compound; symmetry; system; theory; result
trigonal BaYPd2Ga2; #164; -; r2SCAN; "interband imaginary permittivity ε″ at 3 eV 6.4; interband imaginary permittivity ε″ at 5 eV 5.2"
SrSiO3; Pm-3m; P on Si's site, in the growth that favours it most; r2SCAN with HSE06 band edges; ΔHf (EF = E_VBM + Eg/2) 2.43 eV
tetragonal Pt5SiAs; #123; -; MACE-MPA-0 (machine-learned potential); minimum optical phonon frequency ω_min at the Γ point (imaginary modes negative) -136.5 cm⁻¹
rhombohedral K4Y3SbSe8; #166; -; r2SCAN+rVV10; cv at 298 K 0.328 J/(g K)
HfTi2Zn; P4/mmm; -; r2SCAN; "electronic density of states N(EF) with SO coupling 0.76 per eV per atom; cohesive energy with SOC 4.29 eV/atom"
PbSe2; I4/mcm; -; PBEsol; "elastic stiffness coefficient c44 27.99 GPa; ν_VRH 0.327; longitudinal acoustic velocity (polycrystalline average) 3.260 km/s; transverse elastic wave velocity in the polycrystal 1.654 km/s; θD^el 186.1 K"
tetragonal VCoSn4; #125; -; r2SCAN; calculated electronic band gap 0.00 eV
Rb2BeGeCl6; R3m; -; r2SCAN+rVV10; ΔE(VB1–VB2) 1.32 eV
tetragonal MgZr2Rh; #99; at a pressure of 1.5 GPa; r2SCAN; calculated electronic band gap 0.00 eV
tetragonal Sc2ZrIn; #123; -; r2SCAN; "C11 110 GPa; C12 57.0 GPa; C13 56.0 GPa; C33 113 GPa; C44 63.2 GPa; C66 71.6 GPa"
YHCl2; P63/mmc; -; r2SCAN+rVV10; "calculated electronic band gap of a single layer 4.96 eV; calculated minimum direct band gap of the monolayer 5.01 eV"
Fe3Ge; Pm-3m; Re substituting for Fe, 16.7% Re; HSE06; "mean density of states in a window of roughly ±0.4 eV centred on EF 0.275 states/eV per atom; spin polarization near EF -19.20 %; net magnetic moment of the simulation cell (spin only) 14.91 Bohr magnetons; largest on-site spin moment 3.103 Bohr magnetons"